{"formula": "HfTi2MoSi4", "sg": "Pmmm, orthorhombic", "xc": "r2SCAN meta-GGA", "unit cell volume [Å³]": 121.0, "number of formula units Z": 1}
{"formula": "InSi2", "sg": "R-3m, rhombohedral", "xc": "r2SCAN+SOC", "unit cell volume (hexagonal axes, Z = 3) [Å³]": 190.9}
{"formula": "YP2", "sg": "P6/mmm, hexagonal", "xc": "DFT (PBEsol)", "unit cell volume (Z = 1) [Å³]": 54.30}
{"formula": "LiNbPtZn", "sg": "F-43m", "xc": "N12", "unit cell volume [Å³]": 229.2, "number of formula units Z": 4}
{"formula": "Li4AgF5", "sg": "I4/mmm, tetragonal", "xc": "vdW-DF-cx", "unit cell volume (Z = 2) [Å³]": 215.3}
{"formula": "HfZrCN", "sg": "R3m, rhombohedral", "xc": "PET-MAD-S 1.6 (machine-learned potential)", "unit cell volume (hexagonal axes) [Å³]": 148.2, "number of atoms in the cell": 12}
{"formula": "Mg3Pd13Sb2", "sg": "I4/mmm", "xc": "r2SCAN meta-GGA", "unit cell volume [Å³]": 597.2, "number of formula units Z": 2}
{"formula": "Ti2MoSi6", "sg": "C222, orthorhombic", "xc": "PET-OMAD-S (machine-learned potential)", "unit cell volume (Z = 2) [Å³]": 244.2, "volume per atom [Å³]": 13.57}
{"formula": "AgCd2GaO4", "sg": "Ama2, orthorhombic", "xc": "MACE-MPA-0 (machine-learned potential)", "unit cell volume [Å³]": 498.6, "number of formula units Z": 4, "volume per atom [Å³]": 15.58}
{"formula": "In2Ga2P3Bi", "sg": "Cmm2, orthorhombic", "xc": "r2SCAN+rVV10", "unit cell volume [Å³]": 404.8, "number of formula units Z": 2, "volume per atom [Å³]": 25.30}
{"formula": "Cu3Au-type Pt3Ge", "xc": "r2SCAN meta-GGA", "unit cell volume (Z = 1) [Å³]": 60.84}
{"formula": "NaBiO2", "sg": "C2/c", "xc": "DFT (PBE)", "unit cell volume (Z = 4) [Å³]": 258.4, "volume per atom [Å³]": 16.15}